Simulation summary

r2SCAN run on Ni2PdGe4 (space group R-3m) finished: elastic constant (C11) = 196 GPa, elastic constant (C12) = 122 GPa, elastic constant (C13) = 83.3 GPa, elastic constant (C33) = 259 GPa, elastic constant (C44) = 61.9 GPa, elastic constant (C14) = 1.3 GPa
r²SCAN+rVV10 run on Pd2CsCl5 (space group Pnma, No. 62) finished: elastic constant (C44) = 9.2 GPa, elastic constant (C55) = 8.1 GPa, elastic constant (C66) = 6.6 GPa
r²SCAN+U run on Mn2CuF9 (space group P-3m1, No. 164) finished: elastic constant (C11) = 170 GPa, elastic constant (C12) = 68.6 GPa, elastic constant (C13) = 91.2 GPa, elastic constant (C33) = 146 GPa, elastic constant (C44) = 71.8 GPa, elastic constant (C14) = -32.9 GPa
r2SCAN run on Ti5Si2C3 MAX phase finished: elastic constant (C11) = 359 GPa, elastic constant (C12) = 87.3 GPa, elastic constant (C13) = 103 GPa, elastic constant (C33) = 365 GPa, elastic constant (C44) = 157 GPa, elastic constant (C14) = -0.8 GPa
r²SCAN+U run on BiMnO5As (space group P-1, No. 2) finished: elastic constant (C45) = 6.5 GPa, elastic constant (C46) = 6.0 GPa, elastic constant (C56) = 7.7 GPa
r2SCAN run on CoFeTaSc (space group P4mm, No. 99) finished: elastic constant (C11) = 258 GPa, elastic constant (C12) = 76.8 GPa, elastic constant (C13) = 89.8 GPa, elastic constant (C33) = 242 GPa, elastic constant (C44) = 69.6 GPa, elastic constant (C66) = 66.5 GPa
r2SCAN run on IrNiLaCa (space group Amm2, No. 38) finished: elastic constant (C11) = 98.1 GPa, elastic constant (C12) = 30.1 GPa, elastic constant (C13) = 42.9 GPa, elastic constant (C22) = 85.5 GPa, elastic constant (C23) = 42.0 GPa, elastic constant (C33) = 76.8 GPa
r2SCAN run on RhNb2Ti8 (space group C2/m, No. 12) finished: elastic constant (C44) = 40.1 GPa, elastic constant (C55) = 48.1 GPa, elastic constant (C66) = 39.8 GPa, elastic constant (C15) = 3.1 GPa, elastic constant (C25) = 11.3 GPa, elastic constant (C35) = -17.4 GPa